DFT results

With revPBE, we obtain for 1T-SnSe2 [P-3m1, no. 164] (remark: it relaxed far from the starting structure) a unit cell volume of 121.1 Å³, a number of formula units Z of 1 and a volume per atom of 40.38 Å³.

Calculations on rock-salt SrS with HSE06+D3 yield a unit cell volume (8 atoms) of 209.7 Å³.

Calculations on LiPtCdGa [F-43m, no. 216] with PBEsol yield a unit cell volume (16 atoms) of 247.1 Å³.

With r2SCAN, we obtain for Cu2Au7Al2 [C2/m, no. 12] a unit cell volume (Z = 2) of 370.9 Å³.

Calculations on BaZnCoF6 [C2/c, no. 15] with r²SCAN+U yield a unit cell volume of 559.4 Å³ and a number of formula units Z of 4.

With LDA, we obtain for Ga3P3H2 [R3m, no. 160] a unit cell volume (hexagonal axes, Z = 3) of 397.6 Å³ and a volume per atom of 16.57 Å³.

Calculations on ZnGa3 [P4/mmm, no. 123] with r2SCAN yield a unit cell volume of 69.56 Å³ and a number of formula units Z of 1.

With r2SCAN, we obtain for Ba12RhPd6 [R-3, no. 148] a unit cell volume (hexagonal axes, Z = 3) of 2282 Å³ and a volume per atom of 40.03 Å³.

With PBEsol, we obtain for SrAl2ZrO6 [R32, no. 155] a unit cell volume (hexagonal axes, Z = 3) of 305.8 Å³.

With PBEsol, we obtain for CuTaO3 [R-3c, no. 167] a unit cell volume (hexagonal axes) of 327.5 Å³, a number of atoms in the cell of 30 and a volume per atom of 10.92 Å³.

Calculations on Cd2Cr3IrS8 [P4332, no. 212] with r2SCAN yield a unit cell volume (56 atoms) of 1082 Å³ and a volume per atom of 19.32 Å³.

With r2SCAN, we obtain for Hf2Ir [Fd-3m, no. 227] a unit cell volume of 1882 Å³ and a number of formula units Z of 32.

With r2SCAN, we obtain for ErFe4Al8 [I4/mmm, no. 139] a unit cell volume (26 atoms) of 376.5 Å³.

With HISS, we obtain for V6SnSb [Pm-3, no. 200] a unit cell volume (8 atoms) of 115.7 Å³.

Calculations on Mn7Ti(PO4)12 [P1, no. 1] with r²SCAN+U yield a unit cell volume of 783.4 Å³ and a number of formula units Z of 1.

With SG4, we obtain for Ti6CuTe2 [P-62m, no. 189] a unit cell volume of 154.3 Å³, a number of atoms in the cell of 9 and a volume per atom of 17.15 Å³.